formula & symmetry & functional & result \\
\hline
Ta4W4PtC4N3 & P-6m2 & DFT-PBEsol & cell volume V 178.9 Å³; number of formula units Z 1 \\
CdZn$_{3}$Se$_{3}$Te & Cm, No. 8 & DFT (r2SCAN) & conventional cell volume 410.2 Å³; number of atoms in the cell 16; volume per atom 25.64 Å³ \\